DFT results

HSE06+SOC predicts that electron carriers in BaCu2P2S6 (P-1, No. 2) has a 300 K Seebeck coefficient when doped to 1e+18 carriers per cubic centimeter of -568 μV K⁻¹, a 300 K Seebeck coefficient when doped to 1e+19 carriers per cubic centimeter of -371 μV K⁻¹, a 300 K Seebeck coefficient when doped to 1e+20 carriers per cubic centimeter of -185 μV K⁻¹ and a 300 K Seebeck coefficient when doped to 1e+21 carriers per cubic centimeter of -55 μV K⁻¹.
HSE06+SOC predicts that electrons in Mg2TiTa2N6 (C2/m) has a 300 K Seebeck coefficient when doped to 1e+18 carriers per cubic centimeter of -441 μV K⁻¹, a 300 K Seebeck coefficient when doped to 1e+19 carriers per cubic centimeter of -250 μV K⁻¹, a 300 K Seebeck coefficient when doped to 1e+20 carriers per cubic centimeter of -117 μV K⁻¹ and a 300 K Seebeck coefficient when doped to 1e+21 carriers per cubic centimeter of -47 μV K⁻¹.
r2SCAN+SOC predicts that electron carriers in Pb8Zn(BO3)6 (R-3, No. 148) has a 300 K Seebeck coefficient when doped to 1e+18 carriers per cubic centimeter of -679 μV K⁻¹, a 300 K Seebeck coefficient when doped to 1e+19 carriers per cubic centimeter of -481 μV K⁻¹, a 300 K Seebeck coefficient when doped to 1e+20 carriers per cubic centimeter of -283 μV K⁻¹ and a 300 K Seebeck coefficient when doped to 1e+21 carriers per cubic centimeter of -90 μV K⁻¹.
r2SCAN+SOC predicts that electron carriers in chalcopyrite ZnSiAs2 (I-42d, No. 122) has a 300 K Seebeck coefficient when doped to 1e+18 carriers per cubic centimeter of -488 μV K⁻¹, a 300 K Seebeck coefficient when doped to 1e+19 carriers per cubic centimeter of -297 μV K⁻¹, a 300 K Seebeck coefficient when doped to 1e+20 carriers per cubic centimeter of -132 μV K⁻¹ and a 300 K Seebeck coefficient when doped to 1e+21 carriers per cubic centimeter of -51 μV K⁻¹.